Calculated properties

AlGaTe5 (space group I-4)
functional: MACE-MPA-0 (machine-learned potential)
volume: 32.9 Å³ per atom

ordered MgSn0.5Si0.5P2 (space group I-4), P monovacancy (VP)
functional: r²SCAN with HSE06 band edges
transition level above valence band (0/-1): 1.60 eV
transition level below conduction band (0/-1): 0.74 eV

ordered Zr0.5Ti0.5B2 (space group P6/mmm)
functional: r2SCAN meta-GGA
absorption of a small sphere in water (400 to 700 nm): 15 μm²/μm³
absorption of a small sphere in water (700 to 1350 nm): 4.4 μm²/μm³

Ac4GeTe3 (space group Cmmm)
functional: r²SCAN+rVV10
shear modulus: 29 GPa
Young's modulus: 74 GPa

BaSi7P10 (space group P1), La at the Ba position (LaBa), at the allowed chemical potentials that minimize its formation energy
functional: r²SCAN with HSE06 band edges
formation energy with Fermi level at valence band top (charge +1): -0.50 eV
formation energy with Fermi level at valence band top (charge 0): 0.85 eV

chalcopyrite silver indium disulfide (space group I-42d), hole-type charge carriers
functional: HSE06+SOC
highest power factor over relaxation time (with a coefficient of at least 100 microvolt per K, 300 K): 10 ×10¹⁰ W/(m K² s)

MgPtGa2 (space group Cmcm)
functional: r2SCAN meta-GGA
permittivity at 633 nm (ε1): -8.7
permittivity at 633 nm (ε2): 14

NbFeP (space group Pnma)
functional: r2SCAN meta-GGA
remark: metallic, and in good metals electrons carry most of the heat
electronic thermal conductivity by Wiedemann Franz at 300 K: 15 W/(m K)
bulk over shear modulus: 1.77
longitudinal sound speed: 7.67 km/s
transverse sound speed: 4.36 km/s
mean sound speed: 4.85 km/s
Debye temperature: 621 K
minimum lattice thermal conductivity: 1.7 W/(m K)

CuAu-ordered Ga0.5Al0.5N (space group P-4m2), at 12 gigapascals
functional: r2SCAN meta-GGA
remark: without LO-TO splitting
highest zone-center phonon: 755 cm⁻¹

baddeleyite-type NbNO
functional: PET-OMAD-S (machine-learned potential)
remark: without LO-TO splitting
highest zone-center phonon: 777 cm⁻¹

Ni3RhSe6 (space group R3)
functional: r2SCAN meta-GGA
magnetic moment: 0.00 μB per atom

AsP, atomically thin sheet
functional: HSEsol
ionization energy: 6.31 eV

GdAg3Cl6 (space group C2)
functional: r²SCAN+rVV10
volume: 24.6 Å³ per atom

V5S8 (space group C2/m), La substituting for V (site 3 of 3), 1 in 10
functional: GGA-PBEsol
remark: doubtful: it relaxed to a cell whose proportions differ from the given one's by over 8%
substitution energy: -0.01 eV

ReI3 (trirhenium nonaiodide) (space group P21/m), H interstitial (H_i), at the allowed chemical potentials that minimize its formation energy
functional: r²SCAN+rVV10 with HSE06 band edges
formation energy with Fermi level at valence band top (charge 0): 1.60 eV
formation energy with Fermi level at valence band top (charge -1): 2.54 eV

Cu2PtSi (space group Imm2)
functional: r2SCAN meta-GGA
states at the Fermi level per eV per atom of its element (Cu 3d): 0.16
states at the Fermi level per eV per atom of its element (Pt 5d): 0.35
states at the Fermi level per eV per atom of its element (Si 3p): 0.46

RbCoSbCl6 (space group P312)
functional: r²SCAN+U+rVV10
energy above hull: 55 meV/atom
density: 2.91 g/cm³
formation energy with spin-orbit coupling: -1.269 eV/atom

Sr2NdCu2NbO8 (space group I4/mcm)
functional: r2SCAN meta-GGA
elastic constant (C11): 298 GPa
elastic constant (C12): 102 GPa
elastic constant (C13): 78.0 GPa
elastic constant (C33): 210 GPa
elastic constant (C44): 60.6 GPa
elastic constant (C66): 104 GPa

Tb2Ni2Sn (space group Immm)
functional: r2SCAN meta-GGA
shear modulus: 32.0 GPa
Young's modulus: 86.5 GPa
Poisson ratio: 0.35
density: 9.29 g/cm³
hydrostatic bulk modulus: 95.0 GPa
universal anisotropy index: 0.83

Si7C (space group Pm), at 2.5 gigapascals
functional: v2-sregTM
density of states within about 0.2 eV of the Fermi level: 0.069 states/eV per atom

GeS2 (space group Pmc21), bands: hse06, direction: fastest, kelvin: 300, field: 100, length: 50
functional: ensemble Monte Carlo (on r²SCAN's valleys corrected by HSE06)
remark: with the atoms held under strain
field at which electrons reach 90% of their maximum velocity: 120 kV/cm
fall of the electrons' velocity between the field of its maximum and twice that field: 2 %

CuV6O15 (space group P1)
functional: r²SCAN+U
states at the Fermi level: 0.21 per eV per atom

CrVO5 (space group Pnma)
functional: r²SCAN+U
energy above hull: 90 meV/atom
density: 3.28 g/cm³

SrMoAsO6 (space group P312)
functional: r2SCAN meta-GGA
lowest optical phonon at the zone centre (negative if imaginary): 117.5 cm⁻¹